Formula	Space group	Functional	Remark	Result
CaSr₂Ba	P4/mmm	r²SCAN	-	conventional cell volume 221.9 Å³; number of formula units Z 1
GaAl₂InAs₂Sb₂	Cm	r²SCAN	-	unit cell volume 436.3 Å³; number of atoms in the cell 16; volume per atom 27.27 Å³
NaCs3H4	Pmmm	LDA	-	unit cell volume 201.0 Å³; number of formula units Z 1
AgVGe	P4/nmm	SevenNet-l3i5 (machine-learned potential)	-	unit-cell volume 96.40 Å³; number of formula units Z 2
Sc₃SbBi₂	P-3m1	HSE	-	cell volume 158.2 Å³; number of formula units Z 1
W6C5	C2/m	LAK	-	volume of the conventional unit cell (Z = 2) 243.2 Å³
CuBO₂	P2₁/c	SevenNet-l3i5 (machine-learned potential)	doubtful: it relaxed to a cell whose proportions differ from the given one's by over 8%	cell volume V 193.5 Å³; number of atoms in the cell 16
C₂H₆Zn	P2₁/c	HSE06+D3(BJ)	-	unit-cell volume (36 atoms) 350.2 Å³